Calculated properties

1. chromous phosphate (space group P21/c): r2SCAN+U+rVV10 net moment 0.00 μB/formula unit
2. Rb2Ag2VTe4 (space group C222): r2SCAN+rVV10 net moment 1.00 μB/formula unit